Calculated properties

According to PET-OMat-S (machine-learned potential), rhombohedral AgNi2IO6 (R3) (-2% isotropic strain within the (0001) plane) (remark: not the ground state) has an energy relative to the unstrained cell of 7.302 meV/atom and a mean in-plane stress, positive in tension of -4.965 GPa.
According to r²SCAN, triclinic Pd13S2 (P-1) has a field gradient Vzz (S) of -1.42 ×10²¹ V/m², a field gradient's asymmetry (S) of 0.19, a quadrupole coupling size (S) of 2.38 MHz and a highest NQR line (S) of 1.20 MHz.
According to r²SCAN, cubic Mg4Pd7Si6 (Im-3m) has a plasma frequency of 2.46 eV, a rms Fermi velocity of 4.38 ×10⁵ m/s and a resistivity times mean free path of 37.5 ×10⁻¹⁶ Ω m².
According to r2SCAN+rVV10, orthorhombic BaCaZnTe3 (Cmcm) has a distance to the next valence band of 0.00 eV.
According to HSE06, the orthorhombic Ba2LaAlSe5(0 1 0) surface (Cmc2_1) (terminated by Se over Se, from the bulk band edges) has a surface electron affinity of 4.29 eV.
At the r2SCAN+rVV10 with HSE06 band edges level, tetragonal Ca4Bi2O(001) with a hexagonal Be(0001) overlayer (remark: this method failed a lab check: a barrier's change between two metals on one substrate) shows an electron barrier of 0.765 eV and a hole barrier of 0.158 eV.
According to r2SCAN+rVV10, tetragonal TlAlTe2 (I4/mcm) has a shear modulus of 17.2 GPa, a Young's modulus of 43.1 GPa, a Poisson ratio of 0.25, a density of 6.52 g/cm³, a hydrostatic bulk modulus of 28.4 GPa and a universal anisotropy index of 0.38.
According to HSE06, a configurationally random alloy of SrGa2Al2O7 (C2/c) has a computed band gap of 4.90 eV.
According to r2SCAN+rVV10, trigonal HfPt2S4Se2 (P-3m1) (remark: without LO-TO splitting) has a highest zone-center phonon of 333 cm⁻¹.
At the r2SCAN+U level, triclinic V7(PO4)6 (P-1) shows a volume of 11.2 Å³ per atom.
According to r²SCAN, monoclinic BaMgMoO5 (C2/m) has a density of 4.43 g/cm³, an energy above competing phases of 86 meV/atom and a cohesive energy of 5.68 eV/atom.
At the r2SCAN+rVV10 level, Im-3m Na(100) on P63mc MoN(10-10) shows a work of separation of 1.11 J/m², a shortest distance across of 2.37 Å and a contact potential of -1.74 eV.
According to HSE06, orthorhombic GdAcO3 (Pnma) has a computed least direct gap of 5.65 eV and a computed band gap with spin-orbit coupling of 5.52 eV.
At the r2SCAN+U level, Cs2NaV3F12 (R-3) shows a distance to the next valence band of its spin of 0.00 eV.
At the PET-MAD-S 1.6 (machine-learned potential) level, Hf substituting for Zr (14-fold site) in Zr5Si3 (Fmmm) (1 in 20) shows a substitution energy of 0.09 eV.
According to HSE06, monoclinic AuGeAs2 (C2/m) (pressurized to 10 GPa) has a density of states within about 0.2 eV of the Fermi level of 0.266 states/eV per atom and a mean Fermi velocity of 10.65 10⁵ m/s.